Calculated properties

| crystal | functional | shortest distance across [Å] | interface dipole [eV] |
|---|---|---|---|
| film of YSe (100) (Fm3̄m) on LaP (100) (Fm3̄m) | r2SCAN+rVV10 | 2.83 | -0.71 |